DFT results

CrTa₂O₅N (No. 65) | r²SCAN+U | conduction-band effective mass along a: 0.71 m0 | m_e* along c: 0.87 m0 | electron m* (∥ b): 1.8 m0
Cs₂NaIF₆ (No. 2) | r2SCAN | effective mass m_n* for electrons 11° away from [01−1]: 2.9 m0 | effective mass m_n* for electrons 20° away from [1−10]: 3.1 m0 | effective mass m_n* for electrons 8° away from [111]: 9.7 m0
CH₃CoNa₃O₇P₂ (No. 11) | r²SCAN+rVV10 | electron m* (∥ b): 28 m0
Bi₂SnS₄ (No. 12) | r²SCAN+rVV10 | electron m* (∥ b): 0.18 m0 | electron mass 5° off the c-axis: 0.23 m0 | conduction-band effective mass 5° off the bc-plane normal: 2.3 m0
K₂ThSnS₄ (No. 10) | r²SCAN+rVV10 | electron m* (∥ b): 0.66 m0 | effective mass m_n* for electrons 2° away from [101]: 0.72 m0 | effective mass m_n* for electrons 4° away from [10−1]: 5.7 m0
C₄H₆N₇NaO₂ (No. 14) | r²SCAN+rVV10 | electron m* (∥ b): 6.2 m0 | electron effective mass perpendicular to the ab plane: 6.6 m0 | conduction-band effective mass along a: 22 m0
C₁₅H₁₀N₄O₂ (No. 2) | r²SCAN+rVV10 | conduction-band effective mass 15° off the bc-plane normal: 2.0 m0 | m_e* at 13° from b: 5.2 m0
lithium tartrate (No. 9) | r²SCAN+rVV10 | electron m* (∥ b): 2.6 m0 | m_e* along c: 4.0 m0 | electron effective mass perpendicular to the bc plane: 16 m0
ScPuS₃ (No. 62) | r2SCAN | m_e* along c: 6.7 m0 | conduction-band effective mass along a: 12 m0 | electron m* (∥ b): 18 m0
C8H16MnN8O6 (P21/c) | r²SCAN+rVV10 | electron effective mass at 6° from the a axis: 2.9 m0 | electron m* (∥ b): 12 m0 | effective mass of electrons at an angle of 6° to the normal of the ab plane: 20 m0
Tl₃DyAc₂Te₆ (No. 12) | r²SCAN+rVV10 | electron effective mass at 3° from the a axis: 0.39 m0 | electron m* (∥ b): 0.89 m0 | effective mass of electrons at an angle of 3° to the normal of the ab plane: 1.3 m0
AgSiF₅ (No. 15) | r2SCAN | electron m* (∥ b): 0.63 m0 | effective mass m_n* for electrons 14° away from [101]: 0.64 m0 | effective mass m_n* for electrons 3° away from [10−1]: 0.66 m0